First-principles data

Calculations on hexagonal HfCuGe [P6̄m2] with optB88-vdW yield a volume of the conventional unit cell of 48.27 Å³, a number of formula units Z of 1 and a volume per atom of 16.09 Å³.